Computed values

DFT-r2SCAN gives a neutral vacant W site (Va_W) in Ni1 P2 W1 (space group #194) (under tungsten-rich conditions) a defect formation energy (no ionic relaxation) of 3.15 eV and a ΔM_net of 0.0 μ_B.